{"formula": "MgPbPd6", "sg": "P4/mmm", "xc": "r2SCAN", "total spin moment [μB per formula unit]": 0.00}
{"formula": "AgCu3Ni", "sg": "R3m", "xc": "r2SCAN", "total spin moment [μB per formula unit]": 0.38}